First-principles data

CsTi50 (I4/m) by DFT-PBEsol -> volume of the unit cell (102 atoms) 1730 Å³
MnFe5B3 (I4/mcm) by DFT-r2SCAN -> volume of the unit cell 341.6 Å³, number of formula units Z 4
Sr2OTe (P4/nmm) by DFT-PBEsol -> volume of the unit cell 211.8 Å³, number of formula units Z 2
MgLi (R-3m) by DFT-PBE -> volume of the unit cell (hexagonal axes, Z = 3) 126.7 Å³
Zn4Se2STe (I-42m) by Stillinger-Weber (force field) -> volume of the unit cell 376.4 Å³, number of formula units Z 2
CdZnGa4O8 (F-43m) by MACE-MPA-0+D3(BJ) (machine-learned potential) -> volume of the unit cell (56 atoms) 623.8 Å³
BeCd2O3 (Imm2) by MACE-MPA-0+D3(BJ) (machine-learned potential) -> volume of the unit cell (Z = 2) 149.9 Å³
gallium arsenide (GaAs) (P6_3/mmc) by PW91 -> volume of the unit cell 79.55 Å³, number of atoms in the cell 4
MgLi2SiSe4 (I-42m) by PET-MAD-S 1.6 (machine-learned potential) -> volume of the unit cell 374.0 Å³, number of formula units Z 2
GaSc7N8 (R-3m) by SevenNet-0 (machine-learned potential) -> volume of the unit cell (hexagonal axes) 538.2 Å³, number of atoms in the cell 48
La3O3S (R-3) by DFT-r2SCAN -> volume of the unit cell (hexagonal axes, 42 atoms) 886.2 Å³
InBi (I4/m) by DFT-r2SCAN -> volume of the unit cell 487.1 Å³, number of atoms in the cell 16
MgCoNiGa (F-43m) by DFT-r2SCAN -> volume of the unit cell (16 atoms) 201.4 Å³
Sn5S4Se (C2/m) by DFT-PBE -> volume of the unit cell 511.1 Å³, number of formula units Z 2
K2BaTa2O7 (I4/mmm) by DFT-r2SCAN -> volume of the unit cell 353.5 Å³, number of formula units Z 2
HgGeS (Pmn2_1) by BEEF-vdW (remark: doubtful: it relaxed to a cell whose proportions differ from the given one's by over 8%) -> volume of the unit cell 178.9 Å³, number of formula units Z 2
CrSCl (Pmmn) by r2SCAN+rVV10 -> volume of the unit cell (Z = 2) 119.6 Å³
Rh4Zn3Al (I4/mmm) by optPBE-vdW -> volume of the unit cell 221.0 Å³, number of atoms in the cell 16
Ti2VGe6 (C222) by AM05 -> volume of the unit cell (18 atoms) 270.8 Å³
HTaO3 (R-3c) by DFT-PBE -> volume of the unit cell (hexagonal axes, 30 atoms) 274.4 Å³
Ge2Bi2S5 (P-3m1) by r2SCAN+rVV10 -> volume of the unit cell (Z = 1) 208.9 Å³, volume per atom 23.21 Å³
Hf2SiGe3N8 (Cm) by SevenNet-l3i5 (machine-learned potential) -> volume of the unit cell (28 atoms) 313.2 Å³, volume per atom 11.18 Å³
Na7SbO6 (R3) by r2SCANh -> volume of the unit cell (hexagonal axes) 537.2 Å³, number of atoms in the cell 42
FeAlO4 (I4_1md) by DFT-HSE06 -> volume of the unit cell (24 atoms) 213.0 Å³
BaIr5B3 (P1) by DFT-r2SCAN -> volume of the unit cell 281.0 Å³, number of atoms in the cell 18, volume per atom 15.61 Å³
C15 NpRu2 by DFT-r2SCAN -> volume of the unit cell (24 atoms) 423.4 Å³
MgRh5 (P-62m) by DFT (LDA) -> volume of the unit cell 81.42 Å³, number of atoms in the cell 6
Sr3MnFeO7 (I4mm) by DFT-PBEsol -> volume of the unit cell 285.9 Å³, number of atoms in the cell 24, volume per atom 11.91 Å³
In3BP3As (R3m) by r2SCAN+D3(BJ)-ATM -> volume of the unit cell (hexagonal axes, Z = 3) 544.5 Å³
MnB2O4 (Pc) by r2SCAN+U -> volume of the unit cell (14 atoms) 123.2 Å³
B2 LaMg (Pm-3m) by vdW-DF-cx -> volume of the unit cell (2 atoms) 60.34 Å³
ScInN2 (R-3m) by DFT-PBEsol -> volume of the unit cell (hexagonal axes) 142.6 Å³, number of formula units Z 3